## YbFeOSe in P6₃mc
r2SCAN results
electron effective mass: 3.30 m_0

## NiAg₃ in P4/nmm
EAM (force field) results
lowest zone-center optical phonon frequency (negative if imaginary): 45.77 cm⁻¹

## a-GeTeS (atomic ratio Ge:Te:S = 47:23:30)
r2SCAN+rVV10 results
remark: a learned potential made the glass
optical dielectric constant: 12.2
ε_static: 28.4

## bismuth disulfide (BiS₂) in C2/m, holes
r2SCAN + spin-orbit coupling results
remark: The undoped crystal's own electrons and holes change the coefficient by 10 μV/K or more up to 10¹⁸ per cm³ at 900 K, and the second set's often at heavier doping and lower temperature too. Those values hang on the gap, and on giving electrons and holes the same relaxation time. r2SCAN usually makes a gap too narrow. HSE06 gives these bands a gap of 1.47 eV
Seebeck coefficient S at T = 900 K and doping concentration 1e+18 cm⁻³: 449 uV/K
Seebeck coefficient S at T = 900 K and doping concentration 1e+19 cm⁻³: 597 uV/K
Seebeck coefficient S at T = 900 K and doping concentration 1e+20 cm⁻³: 405 uV/K
Seebeck coefficient S at T = 900 K and doping concentration 1e+21 cm⁻³: 210 uV/K

## CaSc2S4 in Cmcm
r2SCAN shifted to the HSE06 gap results
calculated offset of the absorption onset above the band gap: 0.71 eV
direct absorption edge (α = 10 μm⁻¹): 3.33 eV
absorption coefficient at 589 nm from direct transitions: 0.00 per μm
ideal solar cell efficiency for a 0.5 μm thick absorber with direct absorption only: 9.1 %

## α-magnesium hydride
PBEsol results
calculated direct band gap: 4.39 eV

## Ca₅Mg in P6̄2m
HSE06 results
calculated electronic band gap: 0.0 eV

## SrLa₂GaN in P4/mmm
r2SCAN+rVV10 results
ε_2 at 0.5 eV excluding the intraband (Drude) term: 23
ε_2 at 0.75 eV excluding the intraband (Drude) term: 17
ε_2 at 1 eV excluding the intraband (Drude) term: 20
ε_2 at 1.25 eV excluding the intraband (Drude) term: 19
ε_2 at 1.5 eV excluding the intraband (Drude) term: 16
ε_2 at 2 eV excluding the intraband (Drude) term: 18

## CN in Pnnm
MACE-MPA-0+D3(BJ) (machine-learned potential) results
volume per atom: 6 A^3/atom

## SrGa₂Se₂S₂ in Cccm, negative charge carriers (e⁻)
r2SCAN + spin-orbit coupling results
peak relaxation-time-normalized power factor at room temperature with S at least 100 μV K⁻¹ in absolute value: 2.8 ×10¹⁰ W/(m K² s)
peak relaxation-time-normalized power factor at 600 K with S at least 100 μV K⁻¹ in absolute value: 17 ×10¹⁰ W/(m K² s)

## CoNiCu₂ in R3m, (112̄0) surface, film 5.0 angstroms in thickness
r2SCAN results
magnetization M: 0.7 μB per atom

## Ge(110)/CuInSe₂(110) heterojunction
HSE06 results
remark: this method missed its lab check
conduction band offset of Ge with respect to CuInSe₂: 0.70 eV
experimental value: the interface of Ge with CuInSe2: conduction band offset = 0.25 eV (Ge's edge is the higher, amorphous Ge on fractured CuInSe2, staggered gaps, photoemission)